Simulation summary

1. K1 Rb3 Se6 U2 (space group C2/m, #12): r2SCAN+rVV10 Rb 4p electron count per atom (filled states) 6.0, occupied Rb 4p band center relative to the valence band maximum -11.33 eV, K 3p electron count per atom (filled states) 6.0, occupied K 3p band center relative to the valence band maximum -13.45 eV, U 6d electron count per atom (filled states) 2.3, U 5f electron count per atom (filled states) 2.9
2. Cu1 Ir1 Mg2 O6 (space group P1, #1): DFT (r2SCAN) B/G 2.23, speed of longitudinal sound waves 6.15 km s⁻¹, transverse elastic wave velocity v_t 3.26 km s⁻¹, mean acoustic wave velocity 3.65 km s⁻¹, T_Debye 499 K, amorphous limit of the lattice thermal conductivity 1.5 W/m·K
3. α-strontium pyrovanadate: DFT (r2SCAN) 11 component of the elastic stiffness tensor in Voigt notation 109 GPa, 12 component of the elastic stiffness tensor in Voigt notation 20.7 GPa, 13 component of the elastic stiffness tensor in Voigt notation 37.8 GPa, 22 component of the elastic stiffness tensor in Voigt notation 104 GPa, 23 component of the elastic stiffness tensor in Voigt notation 40.5 GPa, 33 component of the elastic stiffness tensor in Voigt notation 127 GPa
4. Fe6Co, (11-20) film, about 10 Å thick ({321} on the underlying cubic axes), with Al for the outermost Fe: DFT (PBEsol) net magnetic moment μ 1.88 μB per atom